{"formula": "CdIn3AsTe4", "sg": "P1", "xc": "r2SCAN+rVV10", "volume of the unit cell [Å³]": 302.3, "number of atoms in the cell": 9}
{"formula": "CuNiRuW", "sg": "Pmmm", "xc": "HSEsol", "volume of the unit cell [Å³]": 49.83, "number of formula units Z": 1, "volume per atom [Å³]": 12.46}
{"formula": "AuFe4Sc", "sg": "F-43m", "xc": "MACE-MPA-0 (machine-learned potential)", "volume of the unit cell (24 atoms) [Å³]": 336.4, "volume per atom [Å³]": 14.02}
{"formula": "Cu3Se2", "sg": "R32", "xc": "MACE-MPA-0 (machine-learned potential)", "volume of the unit cell (hexagonal axes) [Å³]": 261.7, "number of atoms in the cell": 15, "volume per atom [Å³]": 17.44}
{"formula": "Ag3In3PbSb", "sg": "Pm", "xc": "PET-MAD-S 1.6 (machine-learned potential)", "volume of the unit cell (Z = 1) [Å³]": 195.2}
{"formula": "Cd2MnNiZn4", "sg": "P4/mmm", "xc": "PET-OMat-S (machine-learned potential)", "volume of the unit cell (8 atoms) [Å³]": 123.4}
{"formula": "LiReO4", "sg": "Cmc21", "xc": "r2SCAN+U", "volume of the unit cell (24 atoms) [Å³]": 472.1}
{"formula": "MgWN2", "sg": "R3m", "xc": "r2SCAN meta-GGA", "volume of the unit cell (hexagonal axes) [Å³]": 117.4, "number of formula units Z": 3}